DFT results

| formula | symmetry | functional | result |
|---|---|---|---|
| Rb2CePuS4 | P2/m | r²SCAN+rVV10 | hole mass (along b) 20 m_e |
| Rb2Cu2PuS4 | C2/m | r2SCAN meta-GGA | hole mass (along b) 0.99 m_e; hole mass (along a) 4.5 m_e |
| C12H16Br2CuN4O4 | P2_1/c | r²SCAN+rVV10 | hole mass (along b) 38 m_e |
| RbZnBr3 | Cmc2_1 | r²SCAN+rVV10 | hole mass (along a) 0.83 m_e; hole mass (along b) 9.9 m_e; hole mass (along c) 9.9 m_e |
| RbCdP | P-6m2 | r²SCAN+rVV10 | hole mass (in the ab plane) 0.29 m_e; hole mass (along c) 8.1 m_e |
| NH4Mg(HSO4)(SO4)·2H2O | P-1 | r²SCAN+rVV10 | hole mass (at 14° from b) 33 m_e; hole mass (at 16° from the normal to the ab plane) 40 m_e |
| strontium tellurate (SrTeO4) | C2/c | r2SCAN meta-GGA | hole mass (at 2° from a) 1.4 m_e; hole mass (along b) 7.3 m_e; hole mass (at 2° from the normal to the ab plane) 21 m_e |
| YCuSe2 | C2/m | r2SCAN meta-GGA | hole mass (normal to the bc plane) 0.54 m_e; hole mass (along c) 1.2 m_e; hole mass (along b) 1.2 m_e |
| CsNd(SeO3)2 | C2/c | r2SCAN meta-GGA | hole mass (at 5° from a) 1.6 m_e; hole mass (along b) 7.0 m_e; hole mass (at 5° from the normal to the ab plane) 22 m_e |
| Rb2SrZn2O4 | C2/m | r2SCAN meta-GGA | hole mass (along b) 1.1 m_e; hole mass (at 2° from the normal to the ab plane) 25 m_e |
| CeWO5 | C2/c | r2SCAN meta-GGA | hole mass (normal to the bc plane) 1.4 m_e; hole mass (along b) 3.1 m_e; hole mass (along c) 3.9 m_e |
| Ba6TeS5 | C2/m | r²SCAN+rVV10 | hole mass (at 8° from [10−1]) 0.86 m_e; hole mass (at 8° from [101]) 1.3 m_e; hole mass (along b) 1.3 m_e |
| U3O8 | Cmmm | r²SCAN+U | hole mass (along b) 27 m_e |
| Sr2ZnRhO6 | P2_1/c | r2SCAN meta-GGA | hole mass (at 6° from the normal to the ab plane) 2.4 m_e; hole mass (along b) 3.5 m_e; hole mass (at 6° from a) 4.0 m_e |
| SeBrCl3 | Cc | r²SCAN+rVV10 | hole mass (along b) 1.6 m_e; hole mass (at 11° from the normal to the ab plane) 1.8 m_e; hole mass (at 11° from a) 3.5 m_e |
| LiZnP3O9 | P2_12_12_1 | r2SCAN meta-GGA | hole mass (along a) 7.8 m_e; hole mass (along c) 16 m_e; hole mass (along b) 20 m_e |